Calculated properties

ordered CdGeAs₁.₅P₀.₅ [C2] | an optimally tuned hybrid (PBE-based, with a spin-orbit correction) | calculated excess of the least direct gap over the band gap, by the optimally tuned hybrid 0.00 eV
AsSe₂ [C2] | an optimally tuned hybrid (PBE-based, with a spin-orbit correction) | calculated excess of the least direct gap over the band gap, by the optimally tuned hybrid 0.35 eV
orthorhombic LaGaO3 [Pnma] | an optimally tuned hybrid (PBE-based, with a spin-orbit correction) | calculated excess of the least direct gap over the band gap, by the optimally tuned hybrid 0.08 eV
PbGa₂O₅ [P2₁/c] | an optimally tuned hybrid (PBE-based, with a spin-orbit correction) | calculated excess of the least direct gap over the band gap, by the optimally tuned hybrid 0.01 eV